SmScSi (I4/mmm), (001) surface | DFT-r2SCAN | work function: 2.49 eV
FNiO2 (C2221), at 300 K | r2SCAN+U | frequency below which heat is carried in 100 nm grains (50%): 86 cm-1 | frequency below which heat is carried in 100 nm grains (90%): 261 cm-1